DFT results

K2NaNiF6 (Fm-3m) | r2SCAN+U | unit cell volume (Z = 4) 554.0 Å³
GdNiO2 (C2/m) | r2SCAN+U | unit cell volume 128.5 Å³ | number of formula units Z 2 | volume per atom 16.06 Å³
Fe₂Co₅Ni₂Si (P4/mmm, No. 123) | PET-OMat-S (machine-learned potential) | unit cell volume (Z = 1) 109.9 Å³ | volume per atom 10.99 Å³
LiAg₃Cl₄ (Pm-3m, No. 221) | r2SCAN+D3(BJ) | unit cell volume (8 atoms) 161.8 Å³
Ca₂BiMnO₆ (Cmc2₁, No. 36) | hybrid DFT (HSE06) | unit cell volume 588.0 Å³ | number of atoms in the cell 40 | volume per atom 14.70 Å³
Re2MoO9 (Cmmm) | SevenNet-0 (machine-learned potential) | unit cell volume 363.2 Å³ | number of formula units Z 2
Mg3Cd2Be5Te10 (P1) | r2SCAN+rVV10 | unit cell volume 551.8 Å³ | number of atoms in the cell 20 | volume per atom 27.59 Å³
NaPtAgGe₂ (I-4m2, No. 119) | PBEsol+U | unit cell volume 192.8 Å³ | number of atoms in the cell 10 | volume per atom 19.28 Å³
In₂Al₃As₅ (Imm2, No. 44) | DFT-PBEsol | unit cell volume 497.5 Å³ | number of formula units Z 2
alpha-Ga₄GeO₈ (C2/m, No. 12) | DFT (LDA) | unit cell volume (26 atoms) 278.7 Å³
RhCo (P2/m, No. 10) | PET-OMat-S (machine-learned potential) | unit cell volume (Z = 3) 75.71 Å³
SrAg3Ti4O12 (Im-3) | DFT (r2SCAN) | unit cell volume 441.6 Å³ | number of atoms in the cell 40
GaBN₂ (Aem2, No. 39) | r2SCAN+rVV10 | unit cell volume 170.3 Å³ | number of atoms in the cell 16
CsCu₂F₆ (I4₁/amd, No. 141) | DFT (r2SCAN) | unit cell volume 531.7 Å³ | number of formula units Z 4 | volume per atom 14.77 Å³
Ca2YFe3O8 (P4/mmm) | DFT (r2SCAN) | unit cell volume (14 atoms) 170.7 Å³ | volume per atom 12.19 Å³
CsRb₃AuICl₂ (Pm, No. 6) | DFT (r2SCAN) | unit cell volume 343.7 Å³ | number of atoms in the cell 8
Cu₂InAlO₄ (P-3m1, No. 164) | WC | unit cell volume 95.05 Å³ | number of formula units Z 1
pyrite-type NiSe2 (Pa-3) | PBE0 | unit cell volume 225.5 Å³ | number of formula units Z 4
Zr₂Ga (I4/mcm, No. 140) | DFT (r2SCAN) | unit cell volume 244.3 Å³ | number of formula units Z 4
CoNi5 (Cmmm) | DFT (r2SCAN) | unit cell volume 126.7 Å³ | number of atoms in the cell 12
MgCr5Te8 (F-43m) | DFT-PBEsol | unit cell volume 1463 Å³ | number of formula units Z 4
La2Rh7 (R-3m) | DFT (r2SCAN) | unit cell volume (hexagonal axes) 961.7 Å³ | number of atoms in the cell 54 | volume per atom 17.81 Å³
MoPt (Pmma, No. 51) | rVV10 | unit cell volume (Z = 2) 63.36 Å³
C5H4N2Se2 (P21/m) | HSE06+D3(BJ) | unit cell volume (26 atoms) 303.7 Å³